Computed values

Within DFT-r2SCAN, TaPdBO6 (space group P-1, no. 2) is found to have a magnetic moment per formula unit of 0.00 μB.
Within DFT-HSE06, SnCdSrGeO6 (space group R3, no. 146) is found to have a magnetic moment per formula unit of 0.00 μB.
Within r2SCAN+rVV10, CdCu2SiSe2S2 (space group Pmn21, no. 31) is found to have a magnetic moment per formula unit of 0.00 μB.
Al3CoO6 (space group R3, no. 146) was studied in DFT-HSE06, where its magnetic moment per formula unit equals 0.00 μB.
stannite SnFeCu2S4 was studied in DFT-PBE (remark: other calculations of this phase find no net moment), where its magnetic moment per formula unit equals 3.91 μB.
H12O4PtHfF12 (space group P-1, no. 2) was studied in r2SCAN+rVV10, where its magnetic moment per formula unit equals 0.00 μB.
Within r2SCAN+U, bixbyite Y2O3 is found to have a magnetic moment per formula unit of 0.00 μB.
Ti5CN4 (space group R-3m) was studied in r2SCAN+rVV10, where its magnetic moment per formula unit equals 0.00 μB.